Calculated properties

Task: estimate the r2SCAN result for Rh3CuNi4 (P4/mmm) (remark: another spin order may be lower).
Answer: magnetic moment 6.04 μB/formula unit

Q: What does r2SCAN give for SrFe2ZrO6 (Pmn21) (remark: not the ground state)?
A: The magnetic moment is 9.86 μB/formula unit.

Q: What does r2SCAN give for CoIr3Ni2Si3 (P3m1) (remark: another spin order may be lower)?
A: The magnetic moment is 2.23 μB/formula unit.

Q: What does r²SCAN+rVV10 give for Hf3InN (Pm-3m)?
A: The magnetic moment is 0.00 μB/formula unit.

Task: estimate the r²SCAN+U+rVV10 result for Cs2NiMnCl6 (P-3m1) (remark: the magnetic order is undecided).
Answer: magnetic moment 0.00 μB/formula unit

Q: What does r²SCAN+D4 give for ferroelectric LiNbO3 (R3c)?
A: The magnetic moment is 0.00 μB/formula unit.

Q: What does r2SCAN give for ZnFeCr3AlSe8 (R3m) (remark: not the ground state)?
A: The magnetic moment is 13.00 μB/formula unit.

Task: estimate the r2SCAN result for LaRh3Ga2 (P6/mmm).
Answer: magnetic moment 0.00 μB/formula unit